compound; space group; system; functional; remark; result
triclinic AsS5F; P1; -; r²SCAN+rVV10; -; "nearest neighbours (As–F) 1.78 Å; nearest neighbours (S–S) 2.03 Å"
Li2CaThCl8; P-1; -; r²SCAN+rVV10; -; formation energy -2.4 eV/atom
a-Ta0.51Ti0.31Al0.18O2.165; -; -; DFT (r2SCAN); a learned potential made the glass; static dielectric constant 19.419
monoclinic Ta12WO33; C2; n-type carriers; HSE06 + spin-orbit coupling; -; "Seebeck coefficient at 300 K (doping 1e+18 per cm³) -472 μV/K; Seebeck coefficient at 300 K (doping 1e+19 per cm³) -278 μV/K; Seebeck coefficient at 300 K (doping 1e+20 per cm³) -108 μV/K; Seebeck coefficient at 300 K (doping 1e+21 per cm³) -20 μV/K"
RuAuP; F-43m; -; DFT (r2SCAN); -; "density of states within about 0.2 eV of the Fermi level 0.537 states/eV per atom; mean Fermi velocity 4.779 10⁵ m/s; shear modulus (Hill average) 35.84 GPa; Young's modulus (Hill average) 101.3 GPa; elastic constant C11 262.0 GPa; elastic constant C12 163.0 GPa"
Sr2BiGaO6; I4/m; -; r²SCAN + spin-orbit coupling; The undoped crystal's own electrons and holes change the coefficient by 10 μV/K or more up to 10¹⁹ per cm³ at 900 K, and the second set's often at heavier doping and lower temperature too. Those values hang on the gap, and on giving electrons and holes the same relaxation time. r2SCAN usually makes a gap too narrow. HSE06 gives these bands a gap of 1.80 eV; "undoped Seebeck coefficient (a, 600 K) -673 μV/K; undoped Seebeck coefficient (a, 900 K) -457 μV/K; undoped Seebeck coefficient (c, 600 K) -474 μV/K; undoped Seebeck coefficient (c, 900 K) -334 μV/K"
tetragonal CuGa2AsSe2; I-4m2; substitutional vanadium on the copper site; r²SCAN with HSE06 band edges; further charges may be stable; emission width at 300 K (electron capture at charge +2) 0.27 eV
LiGaSi; F-43m; -; r²SCAN + spin-orbit coupling; The undoped crystal's own electrons and holes change the coefficient by 10 μV/K or more up to 10¹⁹ per cm³ at 600 K and up to 10²⁰ at 900 K, and the second set's often at heavier doping and lower temperature too. Those values hang on the gap, and on giving electrons and holes the same relaxation time. r2SCAN usually makes a gap too narrow. HSE06 gives these bands a gap of 0.54 eV; "undoped Seebeck coefficient with scattering by density of states (300 K) 260 μV/K; undoped Seebeck coefficient with scattering by density of states (600 K) 150 μV/K; undoped Seebeck coefficient with scattering by density of states (900 K) 127 μV/K"